Cu1 Hg2 Sc1 Se4 in Cm
functional: DFT-r2SCAN
hole conductivity effective mass (directional harmonic mean): 0.901 m0

Al1 As3 Sr3 in Cmce, Co substituting for Al, growth conditions giving the lowest defect formation energy
functional: r²SCAN+rVV10 with HSE06 band edges
formation energy (E_F = E_g/2): 0.58 eV